Formula; Space group; Theory; Remark; Result
CsGeI2Br; Fmmm, orthorhombic; DFT (PBE); -; "unit-cell volume 1632 Å³; number of atoms in the cell 40; volume per atom 40.80 Å³"
CaLa3Ga4; Pmmn, orthorhombic; DFT (PBEsol); -; "unit-cell volume (16 atoms) 419.8 Å³; volume per atom 26.24 Å³"
Zr2VC2N; I4/mmm, tetragonal; hybrid DFT (HSE06); -; "unit cell volume 140.1 Å³; number of formula units Z 2"
AuIn8; I4/mmm; DFT (PBEsol); -; unit cell volume (18 atoms) 430.1 Å³
PdSb2 (palladium diantimonide); Pnnm, orthorhombic; optB88-vdW; -; "volume of the conventional unit cell 147.4 Å³; number of formula units Z 2; volume per atom 24.57 Å³"
Co21Ga2C6; Fm-3m, cubic; DFT (PBE); -; "unit cell volume 1103 Å³; number of atoms in the cell 116; volume per atom 9.510 Å³"
FePtNi; P3m1; optB86b-vdW; -; "conventional cell volume (Z = 1) 38.65 Å³; volume per atom 12.88 Å³"
K4Cd2CS2; P4/mmm; DFT (PBE); -; conventional cell volume (9 atoms) 250.1 Å³
SrZr2VN5; P63/mmc, hexagonal; DFT (r2SCAN); -; "volume of the conventional unit cell 229.3 Å³; number of atoms in the cell 18; volume per atom 12.74 Å³"
Ti2Te; P63/mmc; mBEEF; -; "cell volume V 117.9 Å³; number of atoms in the cell 6"
AgGe3Te4; Pm, monoclinic; r2SCAN+rVV10; -; "cell volume (8 atoms) 205.8 Å³; volume per atom 25.72 Å³"
MgSn2WO6; R3, rhombohedral; PET-OMat-S (machine-learned potential); doubtful; "unit cell volume (hexagonal axes) 409.4 Å³; number of formula units Z 3"
Pb4C3Ge; P-4m2, tetragonal; DFT (PBE); -; "cell volume 180.4 Å³; number of formula units Z 1"
TaNbTiN3; Amm2; DFT (PBEsol); -; "unit cell volume 123.5 Å³; number of formula units Z 2"
SrLuGaO4; I4mm, tetragonal; DFT (PBE); -; "unit cell volume 176.7 Å³; number of atoms in the cell 14; volume per atom 12.62 Å³"
Mg5SnS4Te2; P3m1, trigonal; MACE-MPA-0+D3(BJ) (machine-learned potential); -; "conventional cell volume 333.5 Å³; number of atoms in the cell 12"